[TPSS] cubic Laves phase HfV2: volume of the conventional unit cell (Z = 8) = 380.5 Å³
[r²SCAN] BaLiBi (space group P6_3/mmc): volume of the conventional unit cell (6 atoms) = 202.9 Å³
[SevenNet-l3i5+D3(BJ) (machine-learned potential)] In3AlGa2S2Se4 (space group Cm): volume of the conventional unit cell (24 atoms) = 623.4 Å³
[HSE06] Hf3Zr2TiCu6 (space group Cmm2): volume of the conventional unit cell (Z = 2) = 403.1 Å³
[r2SCAN+D3(BJ)] Ta4SeS7 (space group Pm): volume of the conventional unit cell = 235.8 Å³, number of formula units Z = 1
[r²SCAN] Ga6AlPSb6 (space group Imm2): volume of the conventional unit cell (Z = 2) = 769.7 Å³, volume per atom = 27.49 Å³
[PBEsol] EuCuAs (space group I4_1md): volume of the conventional unit cell (12 atoms) = 240.9 Å³
[HSE06+D3] CdI2-type MgI2 (space group P-3m1): volume of the conventional unit cell = 96.78 Å³, number of formula units Z = 1, volume per atom = 32.26 Å³
[HSE06] Mg2Sc2MnS6 (space group C2/m): volume of the conventional unit cell (22 atoms) = 427.3 Å³, volume per atom = 19.42 Å³
[r2SCAN+rVV10] Y3BeGe2 (space group Pnma): volume of the conventional unit cell = 525.1 Å³, number of atoms in the cell = 24, volume per atom = 21.88 Å³
[HSE06] Ba2SrCu3O6 (space group C2/m): volume of the conventional unit cell = 360.0 Å³, number of atoms in the cell = 24, volume per atom = 15.00 Å³
[r²SCAN] Ca2MgO3 (space group P-3m1): volume of the conventional unit cell = 73.50 Å³, number of atoms in the cell = 6
[r²SCAN] VRu2B (space group P2_1/c): volume of the conventional unit cell (16 atoms) = 184.8 Å³, volume per atom = 11.55 Å³
[HSE06] KScTi2O6 (space group Imm2): volume of the conventional unit cell (Z = 2) = 220.3 Å³, volume per atom = 11.02 Å³
[PET-OMat-S (machine-learned potential)] Cd2SSe (space group R3m): volume of the conventional unit cell (hexagonal axes) = 671.8 Å³, number of formula units Z = 6
[r²SCAN] RhAsS (space group Pmn2_1): volume of the conventional unit cell (Z = 2) = 101.0 Å³
[r²SCAN] CaCu2O2 (space group I41/amd): volume of the conventional unit cell = 262.2 Å³, number of formula units Z = 4
[PBEsol] NbRuMo2 (space group Imm2): volume of the conventional unit cell = 123.0 Å³, number of formula units Z = 2
[r²SCAN] CdHg3Zn4S8 (space group P3m1): volume of the conventional unit cell = 361.0 Å³, number of formula units Z = 1
[r²SCAN] Cu3AgBe4 (space group P4/mmm): volume of the conventional unit cell = 82.80 Å³, number of formula units Z = 1
[r²SCAN] PtHfIrO6 (space group P42nm): volume of the conventional unit cell = 206.1 Å³, number of formula units Z = 2
[PBE] Ni2Ga3 (space group P-3m1): volume of the conventional unit cell = 70.87 Å³, number of atoms in the cell = 5
[r²SCAN] Zr2RhNiCu2In2 (space group P-4m2): volume of the conventional unit cell (8 atoms) = 130.4 Å³
[r2SCANh] rock-salt GeS (space group Fm-3m): volume of the conventional unit cell = 157.5 Å³, number of atoms in the cell = 8